DFT results

According to r2SCAN+rVV10, FeCsSeS [C2/m] has a unit-cell volume (Z = 4) of 473.9 Å³.
According to r2SCAN+rVV10, In2ClF2 [I4/mmm] has a unit-cell volume (Z = 2) of 181.6 Å³.